Crystal & Space group & Theory & Remark & Result \\
\hline
Nb5Ge & P2/m, no. 10 & DFT-r2SCAN & - & unit cell volume (Z = 1) 104.8 Å³; volume per atom 17.47 Å³ \\
NaCaLaBr6 & P3, no. 143 & DFT-PBEsol & - & unit cell volume 244.7 Å³; number of atoms in the cell 9; volume per atom 27.19 Å³ \\
NaFe2VN4 & Pmn21 & DFT-r2SCAN & - & unit cell volume (Z = 2) 190.9 Å³; volume per atom 11.93 Å³ \\
Ba2Zn(PO4)2 & P21/c, no. 14 & DFT-r2SCAN & - & unit cell volume 764.4 Å³; number of formula units Z 4 \\
GaScO3 & Cm, no. 8 & DFT-PBEsol & - & unit cell volume 233.3 Å³; number of atoms in the cell 20 \\
Ca2Pd2Li & Immm, no. 71 & MACE-MPA-0 (machine-learned potential) & - & unit cell volume (Z = 2) 220.9 Å³ \\
MgAg5 & P-62m, no. 189 & DFT-r2SCAN & - & unit cell volume 104.5 Å³; number of formula units Z 1; volume per atom 17.41 Å³ \\
B1 ScN & - & LAK & - & unit cell volume (8 atoms) 92.96 Å³ \\
HgZn4S3Te2 & Cm, no. 8 & Stillinger-Weber (force field) & - & unit cell volume 482.0 Å³; number of formula units Z 2; volume per atom 24.10 Å³ \\
WCo4Al & F-43m, no. 216 & DFT-PBEsol & - & unit cell volume (24 atoms) 275.3 Å³ \\
Sc4InAl & Amm2, no. 38 & DFT-PBEsol & - & unit cell volume 258.1 Å³; number of atoms in the cell 12; volume per atom 21.51 Å³ \\
Cs2NaYbI6 & Fm-3m, no. 225 & mBEEF & - & unit cell volume (Z = 4) 1850 Å³; volume per atom 46.26 Å³ \\
Cs3BrI2 & P-3m1, no. 164 & DFT-r2SCAN & - & unit cell volume 332.9 Å³; number of formula units Z 1; volume per atom 55.49 Å³ \\
NiAs-type CrTe & P63/mmc & BEEF-vdW & - & unit cell volume (4 atoms) 97.54 Å³ \\
EuY2O4I & P4/mmm, no. 123 & DFT-HSE06 & - & unit cell volume (8 atoms) 147.2 Å³ \\
TiNbCo2Cu & Pmc21, no. 26 & DFT (LDA) & - & unit cell volume (Z = 2) 128.3 Å³; volume per atom 12.83 Å³ \\
Sr2Zn3Ga5 & Ibam, no. 72 & DFT-r2SCAN & - & unit cell volume 809.6 Å³; number of formula units Z 4 \\
Ba3PtPd8 & R-3m & DFT-PBEsol & - & unit cell volume (hexagonal axes) 706.3 Å³; number of atoms in the cell 36; volume per atom 19.62 Å³ \\
Zr2TiSiO8 & I-4, no. 82 & MACE-MPA-0+D3(BJ) (machine-learned potential) & - & unit cell volume 253.4 Å³; number of atoms in the cell 24 \\
K3SbS4 & I-43m, no. 217 & DFT-PBE & - & unit cell volume (Z = 2) 486.6 Å³ \\
CdBe4S3Te2 & Imm2, no. 44 & DFT-r2SCAN & - & unit cell volume 390.8 Å³; number of atoms in the cell 20 \\
CeMg3 & Fm-3m & DFT-r2SCAN & - & unit cell volume (16 atoms) 409.8 Å³ \\
HfZr3Ni4Sn4 & P-43m, no. 215 & DFT-PBEsol & - & unit cell volume (12 atoms) 222.7 Å³ \\
cubic Laves phase ZrMo2 & - & DFT-PBEsol & - & unit cell volume 428.1 Å³; number of formula units Z 8; volume per atom 17.84 Å³ \\
HfTi2ZrO8 & P422, no. 89 & DFT-PBEsol & - & unit cell volume (12 atoms) 124.2 Å³ \\
MnNb3O6 & C2/m, no. 12 & DFT-r2SCAN & - & unit cell volume (Z = 4) 471.6 Å³ \\
CdZnTe2 & P-4m2, no. 115 & MS2 & - & unit cell volume (4 atoms) 124.8 Å³ \\
Cu2Te2O5Br2 & P-4 & DFT-r2SCAN & - & unit cell volume (Z = 2) 398.6 Å³ \\
CdZn5SSe5 & P3m1 & CAM-B3LYP & - & unit cell volume (Z = 1) 282.4 Å³; volume per atom 23.53 Å³ \\
Lu2SnN & R-3m, no. 166 & DFT-PBEsol & - & unit cell volume (hexagonal axes) 222.2 Å³; number of atoms in the cell 12; volume per atom 18.51 Å³ \\
chalcopyrite ZnSiP2 & I-42d & PET-OMAD-S (machine-learned potential) & - & unit cell volume (16 atoms) 299.5 Å³; volume per atom 18.72 Å³ \\
LuAlO3 & R3c, no. 161 & DFT-PBEsol & doubtful: the cell isn't fully relaxed & unit cell volume (hexagonal axes, Z = 6) 300.5 Å³ \\